Simulation summary

With PET-OMat-S+D3(BJ) (machine-learned potential), we obtain for W2Se3S (space group Cm) a volume of the unit cell of 232.6 Å³, a number of formula units Z of 2 and a volume per atom of 19.38 Å³.

With DFT (PBEsol), we obtain for CuGaTe2 (space group R3m) a cell volume (hexagonal axes, Z = 3) of 322.9 Å³ and a volume per atom of 26.91 Å³.